First-principles data

Task: estimate the r2SCAN+D3(BJ)-ATM result for TaNb3Mo4 (Pmm2).
Answer: density of states within about 0.2 eV of the Fermi level 0.948 states/eV per atom

Task: estimate the GGA-PBEsol result for stannite-type Cu2CdSiTe4.
Answer: highest zone-centre vibration of the computed cell 348.9 cm⁻¹

Q: What does r²SCAN give for SrYCu10 (Pmmm)?
A: The colour CIELAB (L*) is 82, the colour CIELAB (a*) is 3, the colour CIELAB (b*) is 7 and the colour CIELAB (C*) is 8.

Q: What does r²SCAN give for non-crystalline ZrO2-PbO (28 mol% PbO, balance ZrO2) (remark: a learned potential made the glass)?
A: The static dielectric constant is 22.7.

Task: estimate the r²SCAN result for ilmenite-type MgSnO3.
Answer: rms displacement at 298 K (Mg, c) 0.073 Å, rms displacement at 298 K (Mg, perpendicular to c) 0.071 Å, rms displacement at 298 K (Sn, c) 0.060 Å, rms displacement at 298 K (Sn, perpendicular to c) 0.054 Å, rms displacement at 298 K (O, c) 0.073 Å and rms displacement at 298 K (O, perpendicular to c) 0.069 Å

Task: estimate the r2SCAN+D3(BJ) result for HfSnPtSe6 (R3) (+1.2% biaxial strain in the (0001) plane).
Answer: lattice constant a 6.552 Å, lattice constant c 18.25 Å, density 7.093 g/cm³, mean distance to the nearest neighbour 2.573 Å, shortest distance from Pt to its first shell of neighbours 2.535 Å and longest distance from Pt to its first shell of neighbours 2.536 Å

Q: What does r²SCAN give for Ti2TaFe3 (P4/mmm)?
A: The log moment slope with log volume is 4.06 and the hydrostatic bulk modulus is 161 GPa.

Task: estimate the r²SCAN result for Y2IrGa3 (Cm).
Answer: resistivity times mean free path along worst axis 20.6 ×10⁻¹⁶ Ω m²